First-principles data

PBEsol+SOC run on tetragonal barium lanthanum iron oxide BaLaFe2O5 (space group P4/mmm) (remark: other calculations of this phase find no net moment) finished: magnetic moment = 7.11 μB per formula unit
r2SCAN meta-GGA run on Mg2GaSbN4 (space group Pmn21) finished: total magnetic moment = 0.00 μB per formula unit
DFT (PBEsol) run on tetragonal iron nickel mercury nitride FeNi2HgN (space group P4/mmm) (remark: another spin order may be lower) finished: total spin moment per formula unit = 2.08 μB
r2SCAN meta-GGA run on tetragonal strontium magnesium tungsten nitride Sr2MgWN4 (space group I-4) finished: magnetic moment = 0.00 μB per formula unit